DFT results

- CaZnAl2 in Cmcm: r2SCAN nearest-neighbour Zn–Al distance 2.58 angstrom, nearest-neighbour Ca–Zn distance 3.08 angstrom